DFT results

Formula; Symmetry; Theory; Result
orthorhombic Cs2 O2 Pd1; Immm; PET-OMat-S (machine-learned potential); "volume of the unit cell (10 atoms) 210.8 Å³; volume per atom 21.08 Å³"
rhombohedral Ir1 Se6 Ti3; R3̄; DFT-r2SCAN; "volume of the unit cell (hexagonal axes, 30 atoms) 591.6 Å³; volume per atom 19.72 Å³"
trigonal Be2 Ca1 P2; P3̄m1; DFT-r2SCAN; volume of the unit cell (5 atoms) 80.05 Å³
Sn; Fm-3m; DFT (LDA); "volume of the unit cell 103.3 Å³; number of atoms in the cell 4"
monoclinic Co1 Mo2 Ni3 Si6; Pm; MACE-MPA-0 (machine-learned potential); "volume of the unit cell 163.5 Å³; number of atoms in the cell 12; volume per atom 13.63 Å³"
monoclinic Mo1 Pd2 Pt2; C2/m; DFT-r2SCAN; volume of the unit cell (Z = 2) 150.4 Å³
trigonal O6 Se2 Sn1; P3̄; DFT-r2SCAN; "volume of the unit cell 137.7 Å³; number of atoms in the cell 9"
Re3Rh5; Pmm2; DFT-PBEsol; "volume of the unit cell (Z = 1) 110.8 Å³; volume per atom 13.84 Å³"